DFT results

HSE06 gives KCo₂PdBr₈ in P1̄ a calculated minimum vertical gap between the valence and conduction bands of 1.17 eV.

HSE06 gives c-Zr3N4 in I-43d (-1% biaxial strain in the (001) plane) a calculated E_g of 1.51 eV. In the lab, unstrained Zr3N4 (cubic (c-Zr3N4), I-43d) shows a band gap of 1.6 eV.

r²SCAN predicts that the (100) surface of Dy2Pd2In in P4/mbm (ending in Pd over Dy) has a vacuum work function of 3.70 eV.

r²SCAN predicts that La₂YGa in Cmcm (remark: metallic, and in good metals electrons carry most of the heat) has a B/G of 1.73, a longitudinal sound velocity of 3.22 km/s, a shear sound velocity of 1.84 km/s, a Debye-averaged speed of sound of 2.05 km/s, a Debye temperature θ_D of 191 K and a minimal lattice thermal conductivity (k_min) of 0.38 W/mK.

r2SCAN+rVV10 with HSE06 band edges gives the antifluorite Na₂O(110)/tetragonal CuGaS₂(110) interface a barrier height for holes going from the film to the substrate of -1.90 eV and a barrier height for electrons going from the substrate to the film of -0.489 eV.

HSE06 predicts that ordered KCuS₀.₅Te₀.₅ in Amm2 has an enthalpy of formation of -0.77 eV atom⁻¹.

r²SCAN predicts that Ba₃Au₄Zn₇ in C2/m has a free-carrier plasma frequency of 3.55 eV, a Fermi-surface rms average of v_F of 4.94 ×10⁵ m/s, a ρλ of 21.2 ×10⁻¹⁶ Ω m², a plasma frequency along the direction where it is lowest of 2.74 eV, an ω_p,max of 4.50 eV and a ρλ along the most favorable axis of 14.2 ×10⁻¹⁶ Ω m².

PET-OMAD-S (machine-learned potential) predicts that Pd₄Tl₃ in R3̄ has a frequency of the lowest Γ-point optical mode (negative values denote imaginary frequencies) of 27.68 cm-1.

r2SCAN+rVV10 gives TlCu₂TcCl₈ in P1̄ an energy above the convex hull of 41 meV atom⁻¹, an E_coh per atom of 3.27 eV atom⁻¹, a volumetric mass density of 4.04 g/cc and an energy of formation including the spin-orbit interaction of -0.941 eV atom⁻¹.

r²SCAN gives La₃Ni in Pnma a stiffness matrix element C11 of 53.3 GPa, a stiffness matrix element C12 of 5.1 GPa, a stiffness matrix element C13 of 22.0 GPa, a stiffness matrix element C22 of 34.9 GPa, a stiffness matrix element C23 of 20.8 GPa and a stiffness matrix element C33 of 47.6 GPa.

r²SCAN predicts that CsBa₂Nb₃O₁₀ in P4/mmm has an ε_s of 131.0.

r2SCAN+rVV10 predicts that K₃Y₂ScS₆ in C2/m (at a temperature of 600 K) has a phonon thermal conductivity (κ_ph) of 2.0 W/mK, a κ_L (isotopically pure) of 2.0 W/mK, a phonon thermal conductivity for a grain size of 100 nm of 1.7 W/mK, a lattice component of thermal diffusivity of 1.2 mm²/s, a C_V per unit volume of 1.65 MJ/(m³ K) and a heat-capacity-weighted mean anharmonic linewidth relative to frequency (%) of 3.1.

r²SCAN gives MgMoB₄ in Immm a real permittivity ε′ at 633 nm of -1.2 and an Im(ε) at 633 nm of 11.

HSE06 gives the Ge–O complex (Ge_Si–O_N) in β-Si₃N₄ in P6₃/m (remark: the host may rearrange around Ge_Si–O_N(-3); some electrons of Ge_Si–O_N(-3) may be the host's own) a metastable E(2−/3−) - E_VBM of 5.31 eV and a metastable E_CBM - E(2−/3−) of 0.46 eV.

r2SCAN+U predicts that MnZrV₂O₆ in P1 has a rate of change of the band gap with pressure of -12.3 meV/GPa, a calculated volumetric deformation potential of the energy gap of 2.26 eV, a calculated logarithmic volume derivative of the minimum direct bandgap of 2.03 eV, a logarithmic volume derivative of the magnetic moment of 0.18 and a bulk modulus of elasticity of 183 GPa.

r²SCAN predicts that YbAuIn₂ in Cmcm has an imaginary part of the interband dielectric function at 3 eV of 15 and an imaginary part of the interband dielectric function at 5 eV of 4.7.

rev-vdW-DF2 gives a neutral missing Mo atom (v_Mo) in Ti₅Mo in P1̄ (Mo-rich limit, 36-atom supercell) (remark: doubtful: it includes the strain energy of another functional's geometry) a defect formation energy of 2.44 eV.

r²SCAN gives the (001) face of Ba₃LaB₂₄ in P4/mmm (a half-occupied layer of Ba termination above B, 4 B, B and La) a vacuum work function of 2.58 eV.

r²SCAN predicts that TbNiB₄ in I4/mmm has a nickel electric field gradient (V_zz) of -3.48 ×10²¹ V/m², an EFG asymmetry (Ni) of 0.80, a modulus of the nickel nuclear quadrupole coupling e²Qq/h of 13.6 MHz and a highest pure quadrupole resonance frequency of nickel of 7.50 MHz.

r2SCAN+rVV10 predicts that AgC12N2H8Cl in C2 has a nearest-neighbour C–H distance of 1.09 Å, a nearest-neighbour C–N distance of 1.32 Å, a nearest-neighbour spacing d(C–C) of 1.36 Å, a nearest-neighbour Ag–N distance of 2.38 Å and a nearest-neighbour Ag–Cl distance of 2.53 Å.

GGA-PBEsol predicts that GdAgOSe in P4/nmm ((001)-plane biaxial strain: +4.5%) has a net spin moment of 1.75 μ_B/atom.

r2SCAN+rVV10 gives TlAuTc₂O₈ in C2/m an energy above the convex hull of 75 meV atom⁻¹, an E_coh per atom of 4.71 eV atom⁻¹, a volumetric mass density of 6.35 g/cc and an energy of formation including the spin-orbit interaction of -1.168 eV atom⁻¹.

r2SCAN+rVV10 predicts that Cs3TlHg2Br8 in P-3m1 has a m*_DOS (electrons) of 0.79 mₑ, an effective conduction band density of states (300 K) of 1.8e+19 cm⁻³, a CB1–CB2 separation of 1.03 eV, a m_h* of 1.4 mₑ, a hole density-of-states effective mass of 2.1 mₑ and a VB effective density of states at 300 K of 7.7e+19 cm⁻³.

HSE06 + spin-orbit coupling predicts that cinnabar-type HgSe has a n_i(900 K) of 1.7e+16 cm⁻³.